DFT results

Task: estimate the r2SCAN meta-GGA result for HfGeH [C2/m, No. 12].
Answer: net magnetic moment 0.00 μB/formula unit

Q: What does r2SCAN+rVV10 give for Sr2SnI6 [R-3m]?
A: The net magnetic moment is 0.00 μB/formula unit.